We ran PET-OMAD-S (machine-learned potential) on La4RhAg2In (space group R-3m) (ε_biax = +1% in the (0001) plane) and found that its cell volume per atom is 26.4 Å³/atom.